Calculated properties

When Al6MgSiSb8 (space group P-42m, tetragonal) is calculated with a learned potential, at 300 K with vibrations, on a structure that the potential relaxed and DFT didn't, the V(300 K) from an ML potential including phonons is 29.16 Å3/atom.